DFT results

At the r2SCAN level, MnCrS2 (R-3m) shows a calculated band gap of 0.00 eV. At the GFN1-xTB (tight binding) level, CuCl (F-43m) (on the lattice of CuBr) shows a conduction-band effective mass of 0.51 m0. In experiments on unstrained CuCl (zinc blende, F-43m), the electron mass is 0.42 m_e. At the isotropic Eliashberg theory in PBEsol level, SrCu (P63/mmc) shows a Tc (isotropic Migdal–Eliashberg) of 0.0 K. According to PBE+D3(BJ)+SOC, cubic CdTe (+2.4% isotropic strain within the (001) plane) has a conduction-band effective mass of 0.04 m0. Experimentally, unstrained CdTe (zincblende, F-43m) has an electron mass of 0.096 m_e (298 K).